According to r2SCAN+rVV10, harmonic, Zr$_{4}$Pt$_{2}$N [No. 227] has a highest phonon frequency from r2SCAN with van der Waals corrections of 481 1/cm, a lattice vibrational entropy at T = 298 K calculated with vdW-corrected r2SCAN of 226.1 J/(mol K), a largest imaginary phonon frequency from dispersion-corrected r2SCAN (given as negative, 0 if none) of 0 1/cm, a 1D u$_{rms}$(Pt) at 0 K (r2SCAN+rVV10) of 0.03242 Å, a mean force constant of Pt (r2SCAN) of 127 N/m and a r2SCAN rms vibrational amplitude of Pt per Cartesian direction at 298 K of 0.085 Å.
At the r2SCAN+rVV10, harmonic level, ZnInAsSe [No. 160] shows a highest phonon frequency from r2SCAN with van der Waals corrections of 254 1/cm, a lattice vibrational entropy at T = 298 K calculated with vdW-corrected r2SCAN of 151.6 J/(mol K), a largest imaginary phonon frequency from dispersion-corrected r2SCAN (given as negative, 0 if none) of 0 1/cm, a r2SCAN rms vibrational amplitude of In per Cartesian direction at 0 K of 0.0418 Å, a mean force constant of In (r2SCAN) of 151 N/m and a 1D u$_{rms}$(In) at 298 K (r2SCAN+rVV10) of 0.1133 Å.